compound, space group, functional, result
In3AlP4, P-43m, PET-OMat-S (machine-learned potential), unit cell volume (8 atoms) 198.8 Å³; volume per atom 24.86 Å³
GeSi2N4, R3m, GGA-PBE, "unit cell volume (hexagonal axes, 42 atoms) 378.6 Å³"
MgZrRuRh, F-43m, GGA-PBEsol, unit cell volume 252.1 Å³; number of formula units Z 4; volume per atom 15.76 Å³
PbBaO2, P4/mmm, HISS, unit cell volume (Z = 1) 76.70 Å³